First-principles data

ScS2 (C2/m, No. 12) by r²SCAN+rVV10 -> cell volume V 250.7 Å³, number of atoms in the cell 12
MgAl2SnP4 (I-4, No. 82) by r²SCANh -> unit cell volume 359.2 Å³, number of atoms in the cell 16
VFeIr2 (Pmmm, No. 47) by AM05 -> cell volume 51.73 Å³, number of atoms in the cell 4, volume per atom 12.93 Å³
Ge3As2O9 (P63/m, No. 176) by HSE06+D3 -> unit cell volume (28 atoms) 409.4 Å³
Sr2TaO3(BO3) (P21, No. 4) by r²SCAN -> volume of the unit cell (20 atoms) 269.4 Å³
InAl2GaP3Sb (Pm) by PET-OMat-S (machine-learned potential) -> conventional cell volume 194.8 Å³, number of formula units Z 1, volume per atom 24.36 Å³
Ni4Au (C2/m) by GGA-PBEsol -> cell volume 120.3 Å³, number of atoms in the cell 10
CsMgCrF6 (P312, No. 149) by r²SCAN+U -> volume of the unit cell (Z = 1) 156.1 Å³, volume per atom 17.34 Å³
LaBi3Se6 (P21/m, No. 11) by r²SCAN+rVV10 -> cell volume 558.0 Å³, number of atoms in the cell 20, volume per atom 27.90 Å³
Pt3CuSi6 (R-3m, No. 166) by r²SCAN -> volume of the conventional unit cell (hexagonal axes, Z = 3) 472.6 Å³, volume per atom 15.75 Å³
KLaTe2 (R-3m) by GGA-PBEsol -> conventional cell volume (hexagonal axes) 452.2 Å³, number of formula units Z 3
Zn2GaSe3I (P1, No. 1) by r²SCAN+rVV10 -> unit-cell volume (Z = 1) 179.3 Å³
ErCo3Ga2 (P6/mmm) by GGA-PBE -> conventional cell volume (18 atoms) 265.0 Å³, volume per atom 14.72 Å³
K2LiAsO4 (P21) by r²SCAN -> volume of the conventional unit cell (Z = 2) 247.2 Å³
GaAl3N4 (P-43m) by r²SCAN -> unit cell volume 85.24 Å³, number of atoms in the cell 8
AsPO4 (Cc, No. 9) by r²SCAN -> volume of the unit cell (24 atoms) 318.0 Å³, volume per atom 13.25 Å³